Simulation summary

| Formula | Symmetry | Method | Bulk elastic modulus [GPa] |
|---|---|---|---|
| Ba2LaCu2TaO8 | P4/mmm, No. 123 | r²SCAN | 140 |